Calculations on BaMg2Cu3 in P4/mmm with DFT (PBEsol) yield a unit cell volume of 113.0 Å³, a number of atoms in the cell of 6 and a volume per atom of 18.83 Å³. With DFT (r2SCAN), we obtain for rhombohedral Y₂Sc₃N₅ in R3m, No. 160 a unit cell volume (hexagonal axes, Z = 3) of 478.2 Å³ and a volume per atom of 15.94 Å³. With r²SCAN+rVV10, we obtain for cubic RhZr₆Br₁₅ in Im3̄m, No. 229 a cell volume (44 atoms) of 1245 Å³. With DFT (r2SCAN), we obtain for monoclinic EuCoN₃ in C2/m, No. 12 a unit-cell volume (20 atoms) of 303.4 Å³. With MACE-MPA-0 (machine-learned potential), we obtain for vacancy-ordered double perovskite cesium hexachlorotitanate a volume of the unit cell (Z = 4) of 1190 Å³. With PET-MAD-S 1.6 (machine-learned potential), we obtain for orthorhombic InGaB₂Sb₄ in Amm2, No. 38 a volume of the conventional unit cell (16 atoms) of 389.8 Å³ and a volume per atom of 24.36 Å³. With optB88-vdW, we obtain for hexagonal Ta₂GaGe in P6₃/mmc, No. 194 a cell volume of 146.7 Å³ and a number of atoms in the cell of 8. Calculations on tetragonal Au₄Al in I4/m, No. 87 with EAM (force field) (remark: doubtful: it relaxed to a cell whose proportions differ from the given one's by over 8%) yield a volume of the conventional unit cell of 173.7 Å³, a number of atoms in the cell of 10 and a volume per atom of 17.37 Å³. Calculations on orthorhombic Ti₃NbC₂N₂ in Pmm2, No. 25 with PET-OMat-S (machine-learned potential) yield a conventional cell volume (Z = 1) of 84.77 Å³. With DFT (PBEsol), we obtain for monoclinic Sr₂Ge₄Sb₃As in Cm, No. 8 a unit cell volume of 528.4 Å³ and a number of atoms in the cell of 20. With PET-OMAD-S (machine-learned potential), we obtain for orthorhombic SrTlAlTeSe₃ in Aem2, No. 39 a conventional cell volume (28 atoms) of 840.2 Å³. With r²SCAN+rVV10, we obtain for tetragonal MgCd₄O₅ in I4/mmm, No. 139 a unit cell volume of 246.2 Å³ and a number of formula units Z of 2.